Cs2TeSe2 in Cmc2_1, orthorhombic; a fit to the RPA's screening (on r2SCAN's bands); inverse range of the dielectric screening 1.12 Å⁻¹
FrAu in Fm-3m, cubic; a fit to the RPA's screening (on r2SCAN's bands); inverse range of the dielectric screening 1.08 Å⁻¹
LaMg2TaN4 in I-42m, tetragonal; a fit to the RPA's screening (on r2SCAN's bands); inverse range of the dielectric screening 1.36 Å⁻¹
KTaO3 in R-3, rhombohedral; a fit to the RPA's screening (on r2SCAN's bands); inverse range of the dielectric screening 1.36 Å⁻¹
defect chalcopyrite CdGa2Se4; a fit to the RPA's screening (on r2SCAN's bands); inverse range of the dielectric screening 1.20 Å⁻¹